Simulation summary

In (#63) / SevenNet-0 (machine-learned potential) (remark: doubtful: it relaxed to a cell whose proportions differ from the given one's by over 8%) / conventional cell volume (4 atoms): 110.6 Å³
Hf2TiN2O (I4/mmm) / PET-OMat-S (machine-learned potential) / unit-cell volume: 133.7 Å³ / number of atoms in the cell: 12